{"formula": "Sc4SiPTe2", "sg": "P2/m", "xc": "r2SCAN", "G [GPa]": 51.8, "E-modulus [GPa]": 127, "lateral contraction ratio ν": 0.23, "ρ_calc [g/cc]": 4.56, "bulk modulus (K) [GPa]": 78.2, "AU": 0.38}
{"formula": "Ni4AuPdRh2Ge4", "sg": "I4mm, no. 107", "xc": "r2SCAN", "density of electronic states g(E) within roughly 0.4 eV on either side of the Fermi level [states/eV per atom]": 0.299}
{"formula": "stannite CZTS", "case": "Na_{Zn}, 1 in 4", "xc": "PBEsol", "calculated E_gap (HOMO-LUMO) [eV]": 0.000}
{"formula": "HfWCu", "sg": "P4/nmm", "xc": "HSE06", "elastic tensor component C33 [GPa]": 280.8, "elastic tensor component C44 [GPa]": 79.62, "VRH Poisson's ratio": 0.292, "longitudinal sound velocity vl (polycrystalline) [km s⁻¹]": 4.506, "transverse sound velocity vt of the polycrystalline aggregate [km s⁻¹]": 2.442, "θD from the mean sound velocity [K]": 319.6}